First-principles data

| Crystal | Symmetry | System | Theory | Result |
|---|---|---|---|---|
| CaF2-type CoSi2 | - | - | DFT (PBEsol) | wavenumber of the lowest-lying optical phonon at the Brillouin zone centre (negative if imaginary) 340.2 cm^-1; λ_e-ph 0.377; mean free path of electrons at 300 K 10.82 nm |
| SnSi2Ge3 | P3m1, trigonal | +0.5% uniaxial strain along [0001] | DFT-LDA | wavenumber of the lowest-lying optical phonon at the Brillouin zone centre (negative if imaginary) 49.72 cm^-1 |
| Nb2TaVC4 | I-4m2, tetragonal | - | DFT (PBEsol) | wavenumber of the lowest-lying optical phonon at the Brillouin zone centre (negative if imaginary) 180.3 cm^-1 |
| Al2CuNi | P4/mmm, tetragonal | - | DFT-LDA | wavenumber of the lowest-lying optical phonon at the Brillouin zone centre (negative if imaginary) 154.2 cm^-1 |